DFT results

crystal & symmetry & method & remark & net moment [μB/formula unit] \\
\hline
Cd$_4$BeO$_5$ & #29 & r2SCAN & - & 0.00 \\
RbCoMn$_3$O$_8$ & #160 & r2SCAN+rVV10 & - & 0.00 \\
CsYO2 & P63/mmc & r2SCAN & - & 0.00 \\
Ba$_3$Sr$_3$Mn$_2$N$_6$ & #174 & PBEsol & another spin order may be lower & 2.06 \\
CeAsS & #129 & PBEsol & other calculations of this phase find no net moment & 0.63 \\
VRh$_2$ & #71 & r2SCAN & - & 0.00 \\
Al$_2$(PO$_4$)(OH)$_3$ & #12 & r2SCAN & - & 0.00 \\
CsNb$_2$AsS$_2$ & #187 & r2SCAN+rVV10 & - & 0.00 \\
IrAsI & P-3m1 & r2SCAN+D4 & - & 0.00 \\
EuMg$_2$N$_2$ & #164 & PBE & - & 7.0 \\
RbVCl$_6$ & #216 & r2SCAN & - & 0.00 \\
hexagonal K$_3$Sb & - & optB86b-vdW & - & 0.00 \\
Fe$_3$CuPtNi$_7$ & #47 & r2SCAN & another spin order may be lower & 15.02 \\
Pd$_4$GaAl$_4$ & #116 & r2SCAN & - & 0.00 \\
KSbO$_3$ & #148 & HSE06+D3 & - & 0.00 \\
Y$_3$GaS$_2$ & #71 & HSE06 & - & 0.00 \\
ZnAl2GeN4 & Pmn21 & r2SCAN & - & 0.00 \\
Co$_4$NbTe$_4$ & #87 & r2SCAN & - & 0.00 \\
Co3IrPt8 & C2/m & r2SCAN & another spin order may be lower & 9.33 \\
Sc2Ti5Ge2N10 & P-3m1 & r2SCAN & - & 0.00 \\
KFeS$_2$ & #122 & PBE & - & 0.00 \\
FeIr$_8$ & #139 & r2SCAN & - & 1.95 \\
URuB$_4$ & #55 & r2SCAN & the magnetic order is undecided & 0.00 \\
YPt$_5$Si & #123 & r2SCAN & - & 0.00 \\
Fe$_2$O$_3$ & #33 & r2SCAN+U & - & 0.00 \\
KLaH3 & P4/nmm & PBE & - & 0.00 \\
Ru$_2$Co$_3$Ag & #123 & HSE06 & doubtful: it relaxed to a cell whose proportions differ from the given one's by over 8%; another spin order may be lower & 9.86 \\
VCo$_2$Ni$_{13}$Ga$_4$ & #123 & PBE & another spin order may be lower & 4.36 \\
MgFeTe$_2$ & #115 & PBE & not the ground state & 3.95 \\
RbIr$_2$As$_2$ & #139 & r2SCAN & - & 0.00 \\
Li$_3$FeIn$_2$O$_6$ & #12 & r2SCAN+U & - & 0.00 \\
Li$_2$TiTeO$_6$ & #34 & r2SCAN+rVV10 & - & 0.00 \\